Calculated properties

[DD-RSH-CAM] Ba₃SrO₄ (barium strontium oxide) [Cmmm], Ba_Sr: transition level above valence band (+1/0) = 0.92 eV, transition level below conduction band (+1/0) = 3.80 eV